compound; space group; theory; result
hexagonal Gd2In; P63/mmc, no. 194; r²SCAN; "unscreened Drude plasma energy 2.88 eV; smallest principal Drude plasma energy ħω_p 2.52 eV; lowest-energy plasmon 12.82 eV; −Re(ε)/Im(ε) at a wavelength of 633 nm 0.02; absorptance averaged over the solar spectrum in the opaque limit 49 %; T_vis of a 10 nm film 32 %"
orthorhombic Pd8Al2Ge; Immm, no. 71; r²SCAN; "unscreened Drude plasma energy 4.67 eV; smallest principal Drude plasma energy ħω_p 4.24 eV; −Re(ε)/Im(ε) at a wavelength of 633 nm 0.38; absorptance averaged over the solar spectrum in the opaque limit 35 %; T_vis of a 10 nm film 24 %; width of the hyperbolic region 0.00 eV"
Co2FeGa; Fm-3m; r²SCAN; "unscreened Drude plasma energy 5.98 eV; lowest-energy plasmon 1.14 eV; width of the transparent window on the high-energy side of the plasmon 0.00 eV; absorptance averaged over the solar spectrum in the opaque limit 40 %; T_vis of a 10 nm film 13 %; average interband ε₂ between 800 and 2500 nm 4.6"
monoclinic BaIr2In8; C2/m, no. 12; r²SCAN; "unscreened Drude plasma energy 2.63 eV; smallest principal Drude plasma energy ħω_p 2.32 eV; lowest-energy plasmon 11.44 eV; −Re(ε)/Im(ε) at a wavelength of 633 nm 0.00; absorptance averaged over the solar spectrum in the opaque limit 43 %; T_vis of a 10 nm film 21 %"